First-principles data

r2SCAN predicts that HfTi2Ru3 in #123 has an energy above hull of 27 meV/atom, a cohesive energy of 6.59 eV/atom, a states at Fermi level of 0.22 per eV per atom, an unenhanced Sommerfeld coefficient of 3.06 mJ/(mol K²), a density of 10.49 g/cm³ and a formation energy with spin-orbit coupling of -0.823 eV/atom.

r2SCAN predicts that La2Ni2Rh in Immm has an energy above hull of 51 meV/atom, a cohesive energy of 4.96 eV/atom, a states at Fermi level of 0.85 per eV per atom, an unenhanced Sommerfeld coefficient of 9.95 mJ/(mol K²) and a density of 8.46 g/cm³.

r2SCAN+rVV10 predicts that Sr4Pt3Bi8 in P-4m2 has an energy above hull of 82 meV/atom, a cohesive energy of 3.72 eV/atom, a states at Fermi level of 0.53 per eV per atom, an unenhanced Sommerfeld coefficient of 18.8 mJ/(mol K²), a density of 9.68 g/cm³ and a formation energy with spin-orbit coupling of -0.586 eV/atom.

r2SCAN+rVV10 predicts that Y6Sb2AsSe3 in #12 has an energy above hull of 19 meV/atom, a cohesive energy of 5.38 eV/atom, a states at Fermi level of 0.34 per eV per atom, an unenhanced Sommerfeld coefficient of 9.6 mJ/(mol K²), a density of 5.84 g/cm³ and a formation energy with spin-orbit coupling of -1.812 eV/atom.

r2SCAN predicts that Y3Ir9Sn3Si2 in #189 has an energy above hull of 26 meV/atom, a cohesive energy of 6.38 eV/atom, a states at Fermi level of 0.29 per eV per atom, an unenhanced Sommerfeld coefficient of 11.4 mJ/(mol K²), a density of 13.75 g/cm³ and a formation energy with spin-orbit coupling of -0.728 eV/atom.

r2SCAN gives Nb2Fe3Al in #194 an energy above hull of 0.0 meV/atom, a cohesive energy of 5.28 eV/atom, a states at Fermi level of 0.86 per eV per atom, an unenhanced Sommerfeld coefficient of 12.18 mJ/(mol K²) and a density of 7.58 g/cm³.

r2SCAN+rVV10 gives Cs4AgSb2Cl12 in R-3m an energy above hull of 0.0 meV/atom, a cohesive energy of 3.11 eV/atom, a states at Fermi level of 0.24 per eV per atom, an unenhanced Sommerfeld coefficient of 10.6 mJ/(mol K²), a density of 3.78 g/cm³ and a formation energy with spin-orbit coupling of -1.648 eV/atom.

r2SCAN gives LaPtCuGe2 in #119 an energy above hull of 37 meV/atom, a cohesive energy of 5.04 eV/atom, a states at Fermi level of 0.36 per eV per atom, an unenhanced Sommerfeld coefficient of 4.25 mJ/(mol K²), a density of 9.53 g/cm³ and a formation energy with spin-orbit coupling of -0.776 eV/atom.

r2SCAN gives Zr15N16 in #2 an energy above hull of 10 meV/atom, a cohesive energy of 7.14 eV/atom, a states at Fermi level of 0.29 per eV per atom, an unenhanced Sommerfeld coefficient of 21.4 mJ/(mol K²) and a density of 6.91 g/cm³.

r2SCAN gives HfZrNi2 in Amm2 an energy above hull of 1 meV/atom, a cohesive energy of 5.82 eV/atom, a states at Fermi level of 0.50 per eV per atom, an unenhanced Sommerfeld coefficient of 4.76 mJ/(mol K²), a density of 9.89 g/cm³ and a formation energy with spin-orbit coupling of -0.482 eV/atom.

r2SCAN predicts that Mg2Rh4Zn3 in #12 has an energy above hull of 67 meV/atom, a cohesive energy of 3.69 eV/atom, a states at Fermi level of 0.44 per eV per atom, an unenhanced Sommerfeld coefficient of 9.36 mJ/(mol K²) and a density of 8.56 g/cm³.

r2SCAN gives LaAg5Al2 in #71 an energy above hull of 91 meV/atom, a cohesive energy of 3.36 eV/atom, a states at Fermi level of 0.41 per eV per atom, an unenhanced Sommerfeld coefficient of 7.76 mJ/(mol K²) and a density of 7.54 g/cm³.

r2SCAN predicts that La2Ru2GeSi in P4mm has an energy above hull of 14 meV/atom, a cohesive energy of 5.63 eV/atom, a states at Fermi level of 0.78 per eV per atom, an unenhanced Sommerfeld coefficient of 11.04 mJ/(mol K²) and a density of 7.34 g/cm³.

r2SCAN predicts that Sr3CuGa2 in #62 has an energy above hull of 71 meV/atom, a cohesive energy of 2.79 eV/atom, a states at Fermi level of 0.74 per eV per atom, an unenhanced Sommerfeld coefficient of 10.44 mJ/(mol K²) and a density of 4.23 g/cm³.

r2SCAN predicts that YPd3Ge2 in #194 has an energy above hull of 60 meV/atom, a cohesive energy of 4.78 eV/atom, a states at Fermi level of 0.42 per eV per atom, an unenhanced Sommerfeld coefficient of 5.94 mJ/(mol K²) and a density of 8.78 g/cm³.

r2SCAN predicts that Ag4Zn2F9 in #15 has an energy above hull of 50 meV/atom, a cohesive energy of 3.21 eV/atom, a states at Fermi level of 0.50 per eV per atom, an unenhanced Sommerfeld coefficient of 17.5 mJ/(mol K²) and a density of 5.74 g/cm³.

r2SCAN predicts that HfTaAg in P4/nmm has an energy above hull of 29 meV/atom, a cohesive energy of 5.78 eV/atom, a states at Fermi level of 0.79 per eV per atom, an unenhanced Sommerfeld coefficient of 5.55 mJ/(mol K²), a density of 13.74 g/cm³ and a formation energy with spin-orbit coupling of -0.047 eV/atom.

r2SCAN predicts that Ti4VN5 in #12 has an energy above hull of 12 meV/atom, a cohesive energy of 6.55 eV/atom, a states at Fermi level of 0.35 per eV per atom, an unenhanced Sommerfeld coefficient of 8.3 mJ/(mol K²) and a density of 5.52 g/cm³.

r2SCAN gives TiTaB in #63 an energy above hull of 67 meV/atom, a cohesive energy of 6.82 eV/atom, a states at Fermi level of 0.48 per eV per atom, an unenhanced Sommerfeld coefficient of 3.39 mJ/(mol K²), a density of 9.98 g/cm³ and a formation energy with spin-orbit coupling of -0.546 eV/atom.

r2SCAN gives Sc3Hf4ZrN8 in #166 an energy above hull of 10 meV/atom, a cohesive energy of 7.16 eV/atom, a states at Fermi level of 0.24 per eV per atom, an unenhanced Sommerfeld coefficient of 9.0 mJ/(mol K²), a density of 9.45 g/cm³ and a formation energy with spin-orbit coupling of -2.063 eV/atom.

r2SCAN gives Sr2Ca3Mg4 in #164 an energy above hull of 63 meV/atom, a cohesive energy of 1.88 eV/atom, a states at Fermi level of 0.91 per eV per atom, an unenhanced Sommerfeld coefficient of 19.26 mJ/(mol K²) and a density of 2.05 g/cm³.

r2SCAN predicts that Sc6Au2CO in Fm-3m has an energy above hull of 40 meV/atom, a cohesive energy of 5.39 eV/atom, a states at Fermi level of 1.14 per eV per atom, an unenhanced Sommerfeld coefficient of 26.9 mJ/(mol K²), a density of 6.68 g/cm³ and a formation energy with spin-orbit coupling of -1.271 eV/atom.

r2SCAN+rVV10 gives Y4AlSe2 in #63 an energy above hull of 34 meV/atom, a cohesive energy of 5.09 eV/atom, a states at Fermi level of 0.64 per eV per atom, an unenhanced Sommerfeld coefficient of 10.50 mJ/(mol K²) and a density of 4.90 g/cm³.

r2SCAN+rVV10 predicts that Rb4Pa3USe8 in #166 has an energy above hull of 19 meV/atom, a cohesive energy of 4.78 eV/atom, a states at Fermi level of 0.35 per eV per atom, an unenhanced Sommerfeld coefficient of 13.1 mJ/(mol K²), a density of 6.43 g/cm³ and a formation energy with spin-orbit coupling of -1.551 eV/atom.